DFT-PBEsol predicts that YbMg₂Sb₂ [P-3m1] has a lowest optical phonon frequency at Γ (imaginary shown as negative) of 82.87 cm-1. r2SCAN+rVV10 predicts that HgZnTe₂ [P-4m2] has a shortest Zn–Te bond length of 2.65 angstrom and a shortest Hg–Te bond length of 2.81 angstrom. DFT-r2SCAN predicts that Rb₂TeO₄ [Ama2] has a distance to the convex hull of 15 meV atom⁻¹, a crystal binding energy relative to isolated atoms of 3.66 eV per atom, a density of 3.88 g cm⁻³ and a formation energy per atom including spin-orbit coupling of -1.494 eV per atom. r2SCAN+rVV10 predicts that CaIrSn [P4/nmm] has a plasma frequency of 3.39 eV, a square root of the mean-square Fermi velocity of 4.67 ×10⁵ m/s, a figure of merit ρ0λ of 20.4 ×10⁻¹⁶ Ω m², a lowest plasma frequency ωp of 2.90 eV, a plasma frequency along the direction where it is highest of 3.61 eV and a ρ × λ (best axis) of 17.9 ×10⁻¹⁶ Ω m².